{"formula": "Ni4Au2Sn7", "case": "(001) film, about 8 Å thick (on the ordered crystal's own axes), with Pb for the outermost Sn", "xc": "r²SCAN", "workfunction [eV]": 4.49}